First-principles data

When thallium tetracyanoborate (space group I4_1/a) is calculated with r2SCAN, the density is 2.98 g/cm³, the energy above competing phases is 487 meV/atom and the cohesive energy is 5.58 eV/atom. Measurements on it find a density of 2.895 g/cm³ (tetragonal, calculated from X-ray cell).
When BaPtV2O8 (space group C2/m) is calculated with r2SCAN, the density is 5.14 g/cm³, the energy above competing phases is -2 meV/atom and the cohesive energy is 5.61 eV/atom.
When PtGaSi (space group F-43m) is calculated with PBE, the density is 9.44 g/cm³, the energy above competing phases is 1 meV/atom, the cohesive energy is 4.75 eV/atom and the states at Fermi level is 0.34 per eV per atom.
When NaSnN (space group P63mc) is calculated with vdW-DF-cx, the density is 4.92 g/cm³ and the energy above competing phases is 1 meV/atom.
When NiMn2O4 (space group Imma) is calculated with PBE, the density is 5.31 g/cm³, the energy above competing phases is 60 meV/atom, the cohesive energy is 4.96 eV/atom and the states at Fermi level is 0.03 per eV per atom.
We ran r2SCAN+rVV10 on sodium hexathiohypodiphosphate (space group C2/m) and found that its density is 2.17 g/cm³, its energy above competing phases is -46 meV/atom and its cohesive energy is 3.52 eV/atom.
When LiFeO2 (space group Pna21) is calculated with r2SCAN, the density is 3.60 g/cm³ and the cohesive energy is 4.91 eV/atom. When LiFeO2 (cubic, Fm-3m) is measured, the density is 4.368 g/cm³ (single crystal).
We ran r2SCAN on permanganate of potash (space group Pnma) and found that its density is 2.85 g/cm³ and its cohesive energy is 4.13 eV/atom. Experimentally, it has a density of 2.7 g/cm³ (given as specific gravity) and a cohesive energy of 2203.8 kJ/mol (enthalpy of atomisation at 298.15 K).
When BeMnO2 (space group Pna2_1) is calculated with r2SCAN, the density is 4.23 g/cm³, the energy above competing phases is 49 meV/atom and the cohesive energy is 5.57 eV/atom.
We ran r2SCAN on LiYCu2P2 (space group P-3m1) and found that its density is 5.27 g/cm³, its energy above competing phases is -36 meV/atom, its cohesive energy is 4.28 eV/atom and its states at Fermi level is 0.05 per eV per atom.
When CsZnMoF6 (space group Imma) is calculated with PBE, the density is 4.28 g/cm³, the energy above competing phases is 37 meV/atom and the cohesive energy is 4.10 eV/atom.
We ran r2SCAN on Mg2IrH3 (space group Fmm2) and found that its density is 6.00 g/cm³, its cohesive energy is 3.27 eV/atom and its states at Fermi level is 0.133 per eV per atom.
We ran r2SCAN on Y3Ni2 (space group C2/m) and found that its density is 5.62 g/cm³, its cohesive energy is 4.63 eV/atom and its states at Fermi level is 0.80 per eV per atom. Experimentally, Y3Ni2 (P41212) has a density of 5.52 g/cm³ (X-ray density, X-ray diffraction).
When lithium hexachlorozirconate (space group R-3) is calculated with r2SCAN+D4, the density is 2.56 g/cm³ and the energy above competing phases is -18 meV/atom. In experiments on Li2ZrCl6 (phase not stated), the density is 2.5 g/cm³ (298 K).
When KCuZrTe3 (space group Cmcm) is calculated with r2SCAN+rVV10, the density is 5.53 g/cm³, the energy above competing phases is -31 meV/atom and the cohesive energy is 4.04 eV/atom.
When C14 zirconium dialuminide is calculated with r2SCAN, the density is 4.58 g/cm³, the energy above competing phases is -57 meV/atom, the cohesive energy is 4.90 eV/atom and the states at Fermi level is 0.32 per eV per atom. Experimentally, it has a density of 4.561 g/cm³ (X-ray density).